Simulation summary

DFT-r2SCAN run on Ti3PtC [Cmcm], rich: C finished: E_surf for the lowest-energy termination of the most easily formed face in the C-rich limit = 2.10 J m⁻², work function of the most stable termination of the lowest-energy surface in the C-rich limit = 3.99 eV